Simulation summary

Mn5Ge3 (10-10) (P63/mcm) on top of BeSe (110) (F-43m)
functional: r²SCAN+rVV10
shortest nearest-neighbour distance across the interface: 2.26 Å
interface dipole barrier: 0.23 eV